* RbLiU<sub>2</sub>S<sub>5</sub> (I4/mcm, tetragonal): r2SCAN meta-GGA ab-plane effective electron mass 6.7 mₑ, electron effective mass along [001] 40 mₑ
* C<sub>6</sub>H<sub>16</sub>Cl<sub>4</sub>N<sub>4</sub>Pt (P2<sub>1</sub>/c, monoclinic): r2SCAN+rVV10 electron effective mass along b 9.0 mₑ, m<sub>e</sub>* (14° from [001]) 9.9 mₑ, CB effective mass m<sub>e</sub>* at 14° from the a* direction 28 mₑ